| formula | space group | method | volume [Å³/atom] |
|---|---|---|---|
| LaRhSi2 | Pnma | r2SCAN meta-GGA | 19 |
| Ba4SnS5 | I4, No. 79 | r2SCAN+rVV10 | 31 |